Mn(HF2)F3 in C2/c was studied in r2SCAN+U+rVV10, where its effective density of states in the valence band at room temperature equals 2.7e+20 cm⁻³, its energy separation to the next valence band of the same spin equals 0.03 eV and its absolute energy difference between the majority- and minority-spin VBMs equals 0.56 eV. Within DFT-r2SCAN, RbKRhF6 in P3m1 is found to have an energy separation to the next valence band of the same spin of 0.00 eV.